Calculated properties

Calculations on L12 YPt3 [Pm-3m] with rev-vdW-DF2 yield a cell volume of 69.00 Å³ and a number of atoms in the cell of 4.

Calculations on MgSb2(BF4)2F6 [R3] with r2SCAN+rVV10 yield a cell volume (hexagonal axes) of 742.7 Å³ and a number of formula units Z of 3.